formula, space group, system, functional, result
Mg2Fr2S3, #12, -, r2SCAN + spin-orbit coupling, spin splitting ΔEVB 0.00 meV; k-linear spin-splitting coefficient of the valence band 0.00 eV Å; spin-orbit-induced spin splitting in the conduction band 0.00 meV; spin-splitting coefficient α for conduction electrons 0.00 eV Å
Zn3Cd3S2Te4, #156, under +2.25% shear between [1-100] and [0001], HSE06, lowest optical-branch frequency at the BZ center (negative for an imaginary mode) 21.76 cm-1